Calculated properties

r2SCAN+U shifted to the HSE06 gap gives BaMnTeO6 in P312 a threshold energy for direct absorption of 1 per micrometer of 4.22 eV, a theoretical absorption onset relative to the band gap of 0.01 eV, a threshold energy for direct absorption of 10 per micrometer of 4.39 eV, an absorption coefficient at 589 nm from direct transitions of 0.00 per μm and an ideal PCE at 0.5 μm absorber thickness (direct transitions only) of 0.0 %. r2SCAN+rVV10 shifted to the HSE06 gap predicts that AgLiK2Cl4 in Imma, #74 has a threshold energy for direct absorption of 1 per micrometer of 5.51 eV, a theoretical absorption onset relative to the band gap of 0.86 eV, a threshold energy for direct absorption of 10 per micrometer of 6.61 eV, an absorption coefficient at 589 nm from direct transitions of 0.00 per μm and an ideal PCE at 0.5 μm absorber thickness (direct transitions only) of 0.0 %. r2SCAN shifted to the HSE06 gap gives Al3Cm3Si3O12N2 in C2, #5 a threshold energy for direct absorption of 1 per micrometer of 5.28 eV, a theoretical absorption onset relative to the band gap of 0.28 eV, a threshold energy for direct absorption of 10 per micrometer of 5.70 eV, an absorption coefficient at 589 nm from direct transitions of 0.00 per μm and an ideal PCE at 0.5 μm absorber thickness (direct transitions only) of 0.0 %. r2SCAN shifted to the HSE06 gap gives Tl3B12H12Cl in R-3m, #166 a threshold energy for direct absorption of 1 per micrometer of 5.04 eV, a theoretical absorption onset relative to the band gap of 0.07 eV, a threshold energy for direct absorption of 10 per micrometer of 5.10 eV, an absorption coefficient at 589 nm from direct transitions of 0.00 per μm and an ideal PCE at 0.5 μm absorber thickness (direct transitions only) of 0.0 %. r2SCAN+rVV10 shifted to the HSE06 gap predicts that AuPClF3 in Pnma, #62 has a threshold energy for direct absorption of 1 per micrometer of 4.56 eV, a theoretical absorption onset relative to the band gap of 0.36 eV, a threshold energy for direct absorption of 10 per micrometer of 4.65 eV, an absorption coefficient at 589 nm from direct transitions of 0.00 per μm and an ideal PCE at 0.5 μm absorber thickness (direct transitions only) of 0.0 %. r2SCAN+U shifted to the HSE06 gap predicts that MnCaP4O12 in C2/c, #15 has a threshold energy for direct absorption of 1 per micrometer of 6.46 eV, a theoretical absorption onset relative to the band gap of 0.46 eV, a threshold energy for direct absorption of 10 per micrometer of 8.38 eV, an absorption coefficient at 589 nm from direct transitions of 0.00 per μm and an ideal PCE at 0.5 μm absorber thickness (direct transitions only) of 0.0 %. r2SCAN+rVV10 shifted to the HSE06 gap gives CmI2Cl in C2/m, #12 a threshold energy for direct absorption of 1 per micrometer of 4.19 eV, a theoretical absorption onset relative to the band gap of 0.33 eV, a threshold energy for direct absorption of 10 per micrometer of 4.43 eV, an absorption coefficient at 589 nm from direct transitions of 0.00 per μm and an ideal PCE at 0.5 μm absorber thickness (direct transitions only) of 0.0 %. r2SCAN+rVV10 shifted to the HSE06 gap predicts that C9H11Cl3N2O5 in P-1, #2 has a threshold energy for direct absorption of 1 per micrometer of 3.91 eV, a theoretical absorption onset relative to the band gap of 0.07 eV, a threshold energy for direct absorption of 10 per micrometer of 4.00 eV, an absorption coefficient at 589 nm from direct transitions of 0.00 per μm and an ideal PCE at 0.5 μm absorber thickness (direct transitions only) of 0.1 %. r2SCAN shifted to the HSE06 gap+SOC gives RbTlAl2Cl8 in R-3 a threshold energy for direct absorption of 1 per micrometer of 5.52 eV, a theoretical absorption onset relative to the band gap of 0.03 eV, a threshold energy for direct absorption of 10 per micrometer of 5.59 eV, an absorption coefficient at 589 nm from direct transitions of 0.00 per μm and an ideal PCE at 0.5 μm absorber thickness (direct transitions only) of 0.0 %. r2SCAN+U shifted to the HSE06 gap predicts that UFrBr6 in R-3m, #166 has a threshold energy for direct absorption of 1 per micrometer of 2.82 eV, a theoretical absorption onset relative to the band gap of 0.08 eV, a threshold energy for direct absorption of 10 per micrometer of 3.31 eV, an absorption coefficient at 589 nm from direct transitions of 0.00 per μm and an ideal PCE at 0.5 μm absorber thickness (direct transitions only) of 6.7 %. r2SCAN shifted to the HSE06 gap predicts that TiAs2O7 in C2/c, #15 has a threshold energy for direct absorption of 1 per micrometer of 4.89 eV, a theoretical absorption onset relative to the band gap of 0.31 eV, a threshold energy for direct absorption of 10 per micrometer of 5.10 eV, an absorption coefficient at 589 nm from direct transitions of 0.00 per μm and an ideal PCE at 0.5 μm absorber thickness (direct transitions only) of 0.0 %. r2SCAN shifted to the HSE06 gap predicts that koechlinite (MoBi2O6) has a threshold energy for direct absorption of 1 per micrometer of 3.54 eV, a theoretical absorption onset relative to the band gap of 0.34 eV, a threshold energy for direct absorption of 10 per micrometer of 4.08 eV, an absorption coefficient at 589 nm from direct transitions of 0.00 per μm and an ideal PCE at 0.5 μm absorber thickness (direct transitions only) of 1.4 %. r2SCAN shifted to the HSE06 gap predicts that GeO2 in Ama2, #40 has a threshold energy for direct absorption of 1 per micrometer of 6.11 eV, a theoretical absorption onset relative to the band gap of 0.39 eV, a threshold energy for direct absorption of 10 per micrometer of 6.44 eV, an absorption coefficient at 589 nm from direct transitions of 0.00 per μm and an ideal PCE at 0.5 μm absorber thickness (direct transitions only) of 0.0 %. r2SCAN shifted to the HSE06 gap predicts that ZrRbCsO3 in C2/c, #15 has a threshold energy for direct absorption of 1 per micrometer of 5.54 eV, a theoretical absorption onset relative to the band gap of 0.60 eV, a threshold energy for direct absorption of 10 per micrometer of 6.22 eV, an absorption coefficient at 589 nm from direct transitions of 0.00 per μm and an ideal PCE at 0.5 μm absorber thickness (direct transitions only) of 0.0 %. r2SCAN shifted to the HSE06 gap predicts that Ca5V3O12F in P63/m has a threshold energy for direct absorption of 1 per micrometer of 5.58 eV, a theoretical absorption onset relative to the band gap of 0.03 eV, a threshold energy for direct absorption of 10 per micrometer of 5.66 eV, an absorption coefficient at 589 nm from direct transitions of 0.00 per μm and an ideal PCE at 0.5 μm absorber thickness (direct transitions only) of 0.0 %. r2SCAN shifted to the HSE06 gap predicts that ScSr2SbO6 in C2/m, #12 has a threshold energy for direct absorption of 1 per micrometer of 6.44 eV, a theoretical absorption onset relative to the band gap of 0.83 eV, a threshold energy for direct absorption of 10 per micrometer of 6.68 eV, an absorption coefficient at 589 nm from direct transitions of 0.00 per μm and an ideal PCE at 0.5 μm absorber thickness (direct transitions only) of 0.0 %. r2SCAN+rVV10 shifted to the HSE06 gap predicts that C12H17NO7 in C2, #5 has a threshold energy for direct absorption of 1 per micrometer of 6.72 eV, a theoretical absorption onset relative to the band gap of 0.17 eV, a threshold energy for direct absorption of 10 per micrometer of 7.70 eV, an absorption coefficient at 589 nm from direct transitions of 0.00 per μm and an ideal PCE at 0.5 μm absorber thickness (direct transitions only) of 0.0 %. r2SCAN shifted to the HSE06 gap gives YSeO3F in P21/c, #14 a threshold energy for direct absorption of 1 per micrometer of 6.01 eV, a theoretical absorption onset relative to the band gap of 0.17 eV, a threshold energy for direct absorption of 10 per micrometer of 6.07 eV, an absorption coefficient at 589 nm from direct transitions of 0.00 per μm and an ideal PCE at 0.5 μm absorber thickness (direct transitions only) of 0.0 %. r2SCAN+rVV10 shifted to the HSE06 gap gives C14H18Cl2N2O2 in P-1, #2 a threshold energy for direct absorption of 1 per micrometer of 4.49 eV, a theoretical absorption onset relative to the band gap of 0.19 eV, a threshold energy for direct absorption of 10 per micrometer of 4.50 eV, an absorption coefficient at 589 nm from direct transitions of 0.00 per μm and an ideal PCE at 0.5 μm absorber thickness (direct transitions only) of 0.0 %. r2SCAN shifted to the HSE06 gap gives AmFrF6 in R-3, #148 a threshold energy for direct absorption of 1 per micrometer of 4.09 eV, a theoretical absorption onset relative to the band gap of 0.25 eV, a threshold energy for direct absorption of 10 per micrometer of 5.52 eV, an absorption coefficient at 589 nm from direct transitions of 0.00 per μm and an ideal PCE at 0.5 μm absorber thickness (direct transitions only) of 0.0 %. r2SCAN shifted to the HSE06 gap predicts that AlGaZnS4 in I-4, #82 has a threshold energy for direct absorption of 1 per micrometer of 4.12 eV, a theoretical absorption onset relative to the band gap of 0.04 eV, a threshold energy for direct absorption of 10 per micrometer of 4.72 eV, an absorption coefficient at 589 nm from direct transitions of 0.00 per μm and an ideal PCE at 0.5 μm absorber thickness (direct transitions only) of 0.0 %. r2SCAN shifted to the HSE06 gap predicts that LuPO4 in I41/a, #88 has a threshold energy for direct absorption of 1 per micrometer of 8.00 eV, a theoretical absorption onset relative to the band gap of 0.14 eV, a threshold energy for direct absorption of 10 per micrometer of 8.14 eV, an absorption coefficient at 589 nm from direct transitions of 0.00 per μm and an ideal PCE at 0.5 μm absorber thickness (direct transitions only) of 0.0 %. r2SCAN shifted to the HSE06 gap predicts that FrYB4H16 in I41/a, #88 has a threshold energy for direct absorption of 1 per micrometer of 7.46 eV, a theoretical absorption onset relative to the band gap of 0.02 eV, a threshold energy for direct absorption of 10 per micrometer of 7.56 eV, an absorption coefficient at 589 nm from direct transitions of 0.00 per μm and an ideal PCE at 0.5 μm absorber thickness (direct transitions only) of 0.0 %. r2SCAN+U shifted to the HSE06 gap gives WCrBiO6 in P42nm, #102 a threshold energy for direct absorption of 1 per micrometer of 3.03 eV, a theoretical absorption onset relative to the band gap of 0.12 eV, a threshold energy for direct absorption of 10 per micrometer of 3.07 eV, an absorption coefficient at 589 nm from direct transitions of 0.00 per μm and an ideal PCE at 0.5 μm absorber thickness (direct transitions only) of 4.1 %. r2SCAN+U shifted to the HSE06 gap gives Na2CoN4O12 in P21/c, #14 a threshold energy for direct absorption of 1 per micrometer of 5.29 eV, a theoretical absorption onset relative to the band gap of 0.22 eV, a threshold energy for direct absorption of 10 per micrometer of 5.51 eV, an absorption coefficient at 589 nm from direct transitions of 0.00 per μm and an ideal PCE at 0.5 μm absorber thickness (direct transitions only) of 0.0 %. r2SCAN+U shifted to the HSE06 gap gives Mn2CuCaBa2F14 in C2/c, #15 a threshold energy for direct absorption of 1 per micrometer of 3.87 eV, a theoretical absorption onset relative to the band gap of 0.02 eV, a threshold energy for direct absorption of 10 per micrometer of 4.54 eV, an absorption coefficient at 589 nm from direct transitions of 0.00 per μm and an ideal PCE at 0.5 μm absorber thickness (direct transitions only) of 0.1 %. r2SCAN shifted to the HSE06 gap predicts that Li6B4O9 in P21/c, #14 has a threshold energy for direct absorption of 1 per micrometer of 7.34 eV, a theoretical absorption onset relative to the band gap of 0.46 eV, a threshold energy for direct absorption of 10 per micrometer of 8.42 eV, an absorption coefficient at 589 nm from direct transitions of 0.00 per μm and an ideal PCE at 0.5 μm absorber thickness (direct transitions only) of 0.0 %. r2SCAN shifted to the HSE06 gap gives ZnTe2O5 in Pbcn, #60 a threshold energy for direct absorption of 1 per micrometer of 3.81 eV, a theoretical absorption onset relative to the band gap of 0.47 eV, a threshold energy for direct absorption of 10 per micrometer of 4.12 eV, an absorption coefficient at 589 nm from direct transitions of 0.00 per μm and an ideal PCE at 0.5 μm absorber thickness (direct transitions only) of 0.6 %. r2SCAN+rVV10 shifted to the HSE06 gap gives TaSrRbS4 in P21/m, #11 a threshold energy for direct absorption of 1 per micrometer of 3.74 eV, a theoretical absorption onset relative to the band gap of 0.29 eV, a threshold energy for direct absorption of 10 per micrometer of 3.90 eV, an absorption coefficient at 589 nm from direct transitions of 0.00 per μm and an ideal PCE at 0.5 μm absorber thickness (direct transitions only) of 0.5 %. r2SCAN shifted to the HSE06 gap predicts that YBa2F7 in Pnma, #62 has a threshold energy for direct absorption of 1 per micrometer of 8.55 eV, a theoretical absorption onset relative to the band gap of 0.28 eV, a threshold energy for direct absorption of 10 per micrometer of 9.72 eV, an absorption coefficient at 589 nm from direct transitions of 0.00 per μm and an ideal PCE at 0.5 μm absorber thickness (direct transitions only) of 0.0 %. r2SCAN shifted to the HSE06 gap gives CrGaS3 in Pnma, #62 a threshold energy for direct absorption of 1 per micrometer of 2.97 eV, a theoretical absorption onset relative to the band gap of 0.13 eV, a threshold energy for direct absorption of 10 per micrometer of 3.16 eV, an absorption coefficient at 589 nm from direct transitions of 0.00 per μm and an ideal PCE at 0.5 μm absorber thickness (direct transitions only) of 4.9 %. r2SCAN+U shifted to the HSE06 gap predicts that CeFr3F6 in C2/m, #12 has a threshold energy for direct absorption of 1 per micrometer of 5.15 eV, a theoretical absorption onset relative to the band gap of 2.12 eV, a threshold energy for direct absorption of 10 per micrometer of 8.72 eV, an absorption coefficient at 589 nm from direct transitions of 0.00 per μm and an ideal PCE at 0.5 μm absorber thickness (direct transitions only) of 0.0 %.